First-principles data

When gadolinium nickel aluminum sulfide (Gd3NiAlS7) [#173] is calculated with r²SCAN, the rms atomic displacement of gadolinium per Cartesian direction at 0 K is 0.036 Å, the rms atomic displacement of nickel per Cartesian direction at 0 K is 0.046 Å, the rms atomic displacement of aluminum per Cartesian direction at 0 K is 0.050 Å and the rms atomic displacement of sulfur per Cartesian direction at 0 K is 0.051 Å.